Computed values

With r2SCAN, we obtain for InVO4 in I41/amd a convex hull distance ΔE_hull of 61 meV atom⁻¹, an E_coh of 5.29 eV atom⁻¹ and a mass per unit volume of 5.20 g/cc. Experimentally, InVO4 (phase not stated) has a density of 4.61 g/cm³ (crystalline phase).
With r2SCAN+rVV10, we obtain for C₉H₁₅NO in P2₁ a convex hull distance ΔE_hull of 75 meV atom⁻¹, an E_coh of 4.54 eV atom⁻¹ and a mass per unit volume of 1.24 g/cc.
Calculations on RuInCu₂O₆ in P1̄ with r2SCAN yield a convex hull distance ΔE_hull of 76 meV atom⁻¹, an E_coh of 4.42 eV atom⁻¹ and a mass per unit volume of 6.52 g/cc.
With r2SCAN, we obtain for FeAt₃O₉ in P6₃ a convex hull distance ΔE_hull of 7 meV atom⁻¹, a mass per unit volume of 7.54 g/cc and a formation enthalpy with spin-orbit coupling of -0.459 eV atom⁻¹.
With r2SCAN+U, we obtain for Ti₂LaCaO₆ in Pc a convex hull distance ΔE_hull of 0.0 meV atom⁻¹ and a mass per unit volume of 5.18 g/cc.
With r2SCAN+rVV10, we obtain for Sn₂ULi₃Te₆ in C2/m a convex hull distance ΔE_hull of 45 meV atom⁻¹, an E_coh of 3.49 eV atom⁻¹, a mass per unit volume of 6.05 g/cc and a formation enthalpy with spin-orbit coupling of -0.760 eV atom⁻¹.
Calculations on Cd₂Cu₂Ba₂S₅ in C2/m with r2SCAN yield a convex hull distance ΔE_hull of 9 meV atom⁻¹, an E_coh of 3.86 eV atom⁻¹ and a mass per unit volume of 5.13 g/cc.
With r2SCAN+rVV10, we obtain for Rb2SnTe2Se in P-1 a convex hull distance ΔE_hull of 15 meV atom⁻¹, an E_coh of 3.04 eV atom⁻¹, a mass per unit volume of 4.24 g/cc and a formation enthalpy with spin-orbit coupling of -0.903 eV atom⁻¹.
Calculations on Li2BaSiS4 in I-42m with r2SCAN yield a convex hull distance ΔE_hull of 0.0 meV atom⁻¹, an E_coh of 4.31 eV atom⁻¹ and a mass per unit volume of 2.90 g/cc.
Calculations on AlAgBr₂Cl₂ in P1 with r2SCAN+rVV10 yield a convex hull distance ΔE_hull of 32 meV atom⁻¹, an E_coh of 3.30 eV atom⁻¹ and a mass per unit volume of 3.51 g/cc.
With r2SCAN+U+rVV10, we obtain for CuCdCl4·4H2O in P-1 a convex hull distance ΔE_hull of 0.0 meV atom⁻¹ and a mass per unit volume of 2.94 g/cc.
Calculations on Be₂MgAs₂ in P3̄m1 with r2SCAN yield a convex hull distance ΔE_hull of 0.0 meV atom⁻¹, an E_coh of 3.45 eV atom⁻¹ and a mass per unit volume of 4.02 g/cc.
With r2SCAN+rVV10, we obtain for GaAlS2 in C2/c a convex hull distance ΔE_hull of 167 meV atom⁻¹, an E_coh of 4.05 eV atom⁻¹ and a mass per unit volume of 2.86 g/cc.
With r2SCAN+rVV10, we obtain for Sr₃NaBr₇ in Cmcm a convex hull distance ΔE_hull of 63 meV atom⁻¹, an E_coh of 3.82 eV atom⁻¹ and a mass per unit volume of 3.77 g/cc.
With r2SCAN+rVV10, we obtain for AlGaMgSe₄ in I4̄ a convex hull distance ΔE_hull of 1 meV atom⁻¹, an E_coh of 3.81 eV atom⁻¹ and a mass per unit volume of 4.12 g/cc.
Calculations on C₉H₁₆O₅ in P2₁ with r2SCAN+rVV10 yield a convex hull distance ΔE_hull of 193 meV atom⁻¹, an E_coh of 4.44 eV atom⁻¹ and a mass per unit volume of 1.49 g/cc.